Calculated properties

At the r2SCAN shifted to the HSE06 gap level, monoclinic Li3Zn2SbO6 in #12 shows an onset of direct absorption at 1 per μm of 5.42 eV, a calculated onset above band gap of 0.86 eV, an onset of direct absorption at 10 per μm of 5.90 eV, a direct absorption at 589 nm of 0.00 per μm and an efficiency of an ideal solar cell 0.5 μm thick by direct absorption of 0.0 %. At the r2SCAN+rVV10 shifted to the HSE06 gap level, monoclinic C12H21F2NO3S in #4 shows an onset of direct absorption at 1 per μm of 5.68 eV, a calculated onset above band gap of 0.01 eV, an onset of direct absorption at 10 per μm of 6.18 eV, a direct absorption at 589 nm of 0.00 per μm and an efficiency of an ideal solar cell 0.5 μm thick by direct absorption of 0.0 %. According to r2SCAN shifted to the HSE06 gap+SOC, BiF3 in Cmcm has an onset of direct absorption at 1 per μm of 5.52 eV, a calculated onset above band gap of 0.00 eV, an onset of direct absorption at 10 per μm of 5.68 eV, a direct absorption at 589 nm of 0.00 per μm and an efficiency of an ideal solar cell 0.5 μm thick by direct absorption of 0.0 %. According to r2SCAN+U shifted to the HSE06 gap, tetragonal Ni2PdF6 in #136 has an onset of direct absorption at 1 per μm of 4.58 eV, a calculated onset above band gap of 0.70 eV, an onset of direct absorption at 10 per μm of 5.20 eV, a direct absorption at 589 nm of 0.00 per μm and an efficiency of an ideal solar cell 0.5 μm thick by direct absorption of 0.0 %. At the r2SCAN+U shifted to the HSE06 gap level, tetragonal BaCaMn2O5 in #123 shows an onset of direct absorption at 1 per μm of 3.22 eV, a calculated onset above band gap of 0.25 eV, an onset of direct absorption at 10 per μm of 3.72 eV, a direct absorption at 589 nm of 0.00 per μm and an efficiency of an ideal solar cell 0.5 μm thick by direct absorption of 2.5 %. According to r2SCAN shifted to the HSE06 gap, tetragonal LiMgGaF6 in #102 has an onset of direct absorption at 1 per μm of 9.12 eV, a calculated onset above band gap of 0.36 eV, an onset of direct absorption at 10 per μm of 9.58 eV, a direct absorption at 589 nm of 0.00 per μm and an efficiency of an ideal solar cell 0.5 μm thick by direct absorption of 0.0 %. According to r2SCAN shifted to the HSE06 gap, orthorhombic ZnSiO3 in #72 has an onset of direct absorption at 1 per μm of 5.94 eV, a calculated onset above band gap of 0.23 eV, an onset of direct absorption at 10 per μm of 7.04 eV, a direct absorption at 589 nm of 0.00 per μm and an efficiency of an ideal solar cell 0.5 μm thick by direct absorption of 0.0 %. According to r2SCAN shifted to the HSE06 gap, triclinic BaAsO3 in #1 has an onset of direct absorption at 1 per μm of 5.13 eV, a calculated onset above band gap of 0.20 eV, an onset of direct absorption at 10 per μm of 5.34 eV, a direct absorption at 589 nm of 0.00 per μm and an efficiency of an ideal solar cell 0.5 μm thick by direct absorption of 0.0 %. At the r2SCAN shifted to the HSE06 gap level, Fr(NH3)NH2 in Pnma shows an onset of direct absorption at 1 per μm of 3.56 eV, a calculated onset above band gap of 0.10 eV, an onset of direct absorption at 10 per μm of 5.50 eV, a direct absorption at 589 nm of 0.00 per μm and an efficiency of an ideal solar cell 0.5 μm thick by direct absorption of 1.0 %. At the r2SCAN+rVV10 shifted to the HSE06 gap level, orthorhombic PbO shows an onset of direct absorption at 1 per μm of 3.26 eV, a calculated onset above band gap of 0.30 eV, an onset of direct absorption at 10 per μm of 3.58 eV, a direct absorption at 589 nm of 0.00 per μm and an efficiency of an ideal solar cell 0.5 μm thick by direct absorption of 2.2 %. At the r2SCAN+rVV10 shifted to the HSE06 gap level, trigonal Cs3Gd2Cl9 in #164 shows an onset of direct absorption at 1 per μm of 6.02 eV, a calculated onset above band gap of 0.16 eV, an onset of direct absorption at 10 per μm of 6.90 eV, a direct absorption at 589 nm of 0.00 per μm and an efficiency of an ideal solar cell 0.5 μm thick by direct absorption of 0.0 %. At the r2SCAN+rVV10 shifted to the HSE06 gap level, monoclinic PaSn2Br8 in #12 shows an onset of direct absorption at 1 per μm of 4.19 eV, a calculated onset above band gap of 1.24 eV, an onset of direct absorption at 10 per μm of 5.12 eV, a direct absorption at 589 nm of 0.00 per μm and an efficiency of an ideal solar cell 0.5 μm thick by direct absorption of 0.5 %. According to r2SCAN+rVV10 shifted to the HSE06 gap, orthorhombic BaAl4Se7 in #31 has an onset of direct absorption at 1 per μm of 3.72 eV, a calculated onset above band gap of 0.44 eV, an onset of direct absorption at 10 per μm of 4.11 eV, a direct absorption at 589 nm of 0.00 per μm and an efficiency of an ideal solar cell 0.5 μm thick by direct absorption of 0.5 %.